First-principles data

RPBE run on monoclinic Au5Sn2 [C2/c, no. 15] finished: adsorption energy of OH by RPBE = 0.18 eV